First-principles data

RuO3 in P6_322
functional: r2SCAN
cell volume V: 83.80 Å³
number of formula units Z: 2

defect chalcopyrite CdGa2S4 in I-4
functional: r2SCAN
unit-cell volume (Z = 2): 319.8 Å³
volume per atom: 22.84 Å³

AgInTe2 in R3m
functional: r2SCAN
unit cell volume (hexagonal axes, 12 atoms): 411.4 Å³

Dy4AsTe3 in Cmmm
functional: r²SCAN+rVV10
unit cell volume (Z = 2): 440.2 Å³

ordered Ge0.5Sn0.5BrI in R3m
functional: rev-vdW-DF2
unit cell volume (hexagonal axes, 18 atoms): 625.5 Å³
volume per atom: 34.75 Å³

Ge4RuP4 in P1
functional: PET-OMat-S (machine-learned potential)
unit cell volume: 167.2 Å³
number of atoms in the cell: 9
volume per atom: 18.57 Å³

alpha-oxygen (O)
functional: HSE06+D3(BJ)
cell volume V (4 atoms): 74.72 Å³
volume per atom: 18.68 Å³

BaSr2CaS4 in P2/m
functional: r2SCAN
volume of the unit cell: 223.6 Å³
number of formula units Z: 1

MoAg in Cmmm
functional: AM05
unit cell volume (4 atoms): 62.95 Å³
volume per atom: 15.74 Å³

Ca3MgGa in Pm-3m
functional: r2SCAN
cell volume V (15 atoms): 451.8 Å³

C12H14MnN4O14 in P-1
functional: rVV10
unit cell volume (45 atoms): 424.4 Å³

Cd4Al6Te13 in I-43m
functional: r²SCAN+rVV10
cell volume V (46 atoms): 1716 Å³

TbV4Fe8 in I4/mmm
functional: r2SCAN
unit cell volume (Z = 2): 352.3 Å³

In4Ga3AlP8 in P-4m2
functional: PET-OMat-S (machine-learned potential)
unit cell volume (16 atoms): 376.4 Å³

LiAlSe2 in Pna2_1
functional: PBEsol
volume of the conventional unit cell: 368.2 Å³
number of formula units Z: 4

Zr3Ru2Ag2 in I4/mmm
functional: r2SCAN
unit cell volume (14 atoms): 255.1 Å³

NiAg8 in I4/mmm
functional: r2SCAN
unit cell volume (18 atoms): 296.7 Å³

Ti3Nb3Pd2 in R32
functional: PET-OMat-S (machine-learned potential)
conventional cell volume (hexagonal axes): 404.2 Å³
number of atoms in the cell: 24

Ca2CdGe in Fmmm
functional: SevenNet-l3i5 (machine-learned potential)
conventional cell volume (Z = 8): 829.6 Å³

PtPd2In3 in P4/mmm
functional: PET-MAD-S 1.6 (machine-learned potential)
unit cell volume (Z = 1): 105.5 Å³

TaIrAl in Cmcm
functional: r2SCAN
volume of the conventional unit cell (24 atoms): 366.5 Å³
volume per atom: 15.27 Å³

SiS2 in P2_1/c
functional: r²SCAN+rVV10
cell volume: 274.6 Å³
number of atoms in the cell: 12

ThO2 in Fm-3m
functional: LDA
unit cell volume (Z = 4): 169.3 Å³
volume per atom: 14.11 Å³

Ti2AlC in R3m
functional: r2SCAN
volume of the unit cell (hexagonal axes): 166.4 Å³
number of formula units Z: 3
volume per atom: 13.87 Å³

CaGd2Po4 in P2/m
functional: r²SCAN+rVV10
unit cell volume (7 atoms): 258.5 Å³
volume per atom: 36.93 Å³

BaSrIn2Sn2 in P6_3/mmc
functional: r2SCAN
unit cell volume: 401.9 Å³
number of formula units Z: 2
volume per atom: 33.49 Å³

NbReS3Te in P3m1
functional: PBE+D3(BJ)
unit cell volume: 112.5 Å³
number of formula units Z: 1
volume per atom: 18.75 Å³

Ca6PtI10 in P-1
functional: r²SCAN+rVV10
conventional cell volume: 652.3 Å³
number of formula units Z: 1
volume per atom: 38.37 Å³

1T-HfSe2 in P-3m1
functional: LDA
cell volume (Z = 1): 69.43 Å³

Pd3Tl2Se2 in R-3m
functional: r2SCAN
unit cell volume (hexagonal axes): 446.7 Å³
number of atoms in the cell: 21

Ba3MgTe2S3 in Imm2
functional: r²SCAN+rVV10
conventional cell volume: 579.4 Å³
number of atoms in the cell: 18

HfTe2 in P-3m1
functional: vdW-DF-cx
cell volume: 86.88 Å³
number of atoms in the cell: 3